{"compound": "orthorhombic InIrPdZn", "space_group": "Pmmm, No. 47", "method": "r²SCAN", "DOS at E_F with SOC [per eV per atom]": 0.26}
{"compound": "K2Cr2SnS6", "space_group": "C2/m", "method": "r²SCAN", "V/N [Å^3/atom]": 23}
{"compound": "triclinic O₁₆RhZr₇", "space_group": "P1, No. 1", "method": "r²SCAN", "V/N [Å^3/atom]": 11}
{"compound": "orthorhombic Hf₂Pd₄Si₄Zr", "space_group": "Immm, No. 71", "method": "r²SCAN", "Fermi-level DOS projected onto Hf 5d orbitals (per eV per Hf atom)": 0.26, "Fermi-level DOS projected onto Zr 4d orbitals (per eV per Zr atom)": 0.25, "Fermi-level DOS projected onto Pd 4d orbitals (per eV per Pd atom)": 0.10, "Fermi-level DOS projected onto Si 3p orbitals (per eV per Si atom)": 0.10}
{"compound": "monoclinic C₁₂H₇Br₂N", "space_group": "P2₁, No. 4", "method": "r²SCAN+rVV10", "bromine 4p occupation number per atom": 5.0, "bromine 4p band centre (filled states only, valence band top at zero) [eV]": -2.75}
{"compound": "orthorhombic Mg₄PdSn₂", "space_group": "Cmmm, No. 65", "method": "r²SCAN", "Fermi-level DOS projected onto Pd 4d orbitals (per eV per Pd atom)": 0.18, "Fermi-level DOS projected onto Sn 5s orbitals (per eV per Sn atom)": 0.039, "Fermi-level DOS projected onto Sn 5p orbitals (per eV per Sn atom)": 0.61}
{"compound": "Ag14AuIn", "space_group": "Amm2", "method": "r²SCAN", "Fermi-level DOS projected onto Ag 4d orbitals (per eV per Ag atom)": 0.038, "Fermi-level DOS projected onto Au 5d orbitals (per eV per Au atom)": 0.063, "Fermi-level DOS projected onto In 5s orbitals (per eV per In atom)": 0.074, "Fermi-level DOS projected onto In 5p orbitals (per eV per In atom)": 0.48}
{"compound": "orthorhombic Ru₅V₂W", "space_group": "Fmm2, No. 42", "method": "GGA-PBEsol", "frequency of the lowest Γ-point optical mode (negative values denote imaginary frequencies) [cm⁻¹]": 81.94, "electron-phonon coupling constant λ": 0.795, "electron mean free path at room temperature [nm]": 2.560}
{"compound": "tetragonal ordered Cd₀.₈Zn₀.₂Se", "space_group": "I-4, No. 82", "system": "temperature: 300", "method": "r²SCAN", "maximum directional lattice thermal conductivity at room temperature from the Boltzmann transport equation with r2SCAN [W/m·K]": 5.59, "isotropic average of the lattice thermal conductivity tensor at room temperature without isotopic disorder (phonon Boltzmann equation, r2SCAN meta-GGA) [W/m·K]": 5.39, "four-phonon scattering fraction for heat-carrying modes at room temperature from the Boltzmann transport equation with r2SCAN [%]": 21.1, "cutoff MFP giving half of the total lattice thermal conductivity at room temperature by the BTE with the r2SCAN meta-GGA [nm]": 188.7, "a-axis lattice thermal conductivity at room temperature (r2SCAN, phonon BTE) [W/m·K]": 5.59, "lattice thermal cond. κ_latt ∥ b (T = 300 K, r2SCAN, Boltzmann eq.) [W/m·K]": 5.59}
{"compound": "In2SnTe4", "space_group": "I-4", "system": "electrons", "method": "HSE06 + SOC", "peak thermoelectric power factor per relaxation time at room temperature [×10¹⁰ W/(m K² s)]": 16, "peak thermoelectric power factor per relaxation time at 600 K [×10¹⁰ W/(m K² s)]": 33, "peak thermoelectric power factor per relaxation time at 900 K [×10¹⁰ W/(m K² s)]": 47}
{"compound": "LaY2Ni", "space_group": "Cmcm", "method": "r²SCAN", "plasma frequency [eV]": 2.50, "rms band velocity at the Fermi level [×10⁵ m/s]": 2.69, "product of electrical resistivity ρ and carrier mean free path λ [×10⁻¹⁶ Ω m²]": 22.8, "lowest free-carrier plasma energy [eV]": 2.27, "highest plasma frequency ω_p in any direction [eV]": 2.81, "resistivity–mean free path product along the best axis [×10⁻¹⁶ Ω m²]": 19.0}
{"compound": "a-La–Ti–O (36.7 at.% La, 2.8 at.% Ti and 60.6 at.% O)", "method": "r²SCAN+rVV10", "remark": "a learned potential made the glass", "mass per unit volume [g/cm3]": 6.032, "Young's modulus [GPa]": 72.794, "mean cationic coordination number ⟨CN⟩": 6.200, "mean bond length [angstrom]": 2.414, "formation energy E_f [eV/atom]": -3.641}